{"compound": "tetragonal Sr₃FeTiO₇", "space_group": "I4mm", "method": "r²SCAN+U", "elastic modulus c11 [GPa]": 263, "elastic modulus c12 [GPa]": 81.3, "elastic modulus c13 [GPa]": 92.2, "elastic modulus c33 [GPa]": 254, "elastic modulus c44 [GPa]": 79.6, "elastic modulus c66 [GPa]": 97.6}
{"compound": "triclinic Mn₂V₃Sb(PO₄)₆", "space_group": "P1", "method": "r²SCAN+U", "elastic modulus c45 [GPa]": 0.7, "elastic modulus c46 [GPa]": 10.5, "elastic modulus c56 [GPa]": -0.3}
{"compound": "K2LiMnH6", "space_group": "P-3m1", "method": "DFT-r2SCAN", "electron eff. mass (ab plane) [mₑ]": 2.4, "effective electron mass in the c direction [mₑ]": 1.1}
{"compound": "(110) orthorhombic PtAg₂Cu₃ surface", "space_group": "Pmmm", "system": "4.4 Å slab", "method": "EAM (force field)", "surface energy γ [J m⁻²]": 1.34}